Computed values

ScNi2Si2 in I4/mmm, (101) surface, ending in Sc over Ni and, on the other side, ending in Ni over Si; r²SCAN; mean surface excess energy per unit area 2.02 J m-2; mean direction-averaged surface stress (tensile positive) 0.4 N/m
hexagonal YAu2Ga in P6_3/mmc, (10-10) face, outermost layer YAu2, subsurface YAu2 and, on the other side, outermost layer 2 Ga, subsurface YAu2; r²SCAN; mean surface excess energy per unit area 1.19 J m-2; mean direction-averaged surface stress (tensile positive) 1.3 N/m
cubic MgTiCo4 in F-43m, (111) face, outermost layer a half layer of Mg, subsurface 3 Co and, on the other side, outermost layer a half layer of Mg, subsurface Co; r²SCAN; mean surface excess energy per unit area 2.17 J m-2; mean direction-averaged surface stress (tensile positive) 2.1 N/m
Zn3GaAlSe6 in R3, (11-23) surface, ending in half a plane of Zn over GaAl and, on the other side, ending in half a plane of Zn over 2 Zn; r²SCAN; mean surface excess energy per unit area 0.52 J m-2; mean direction-averaged surface stress (tensile positive) -0.2 N/m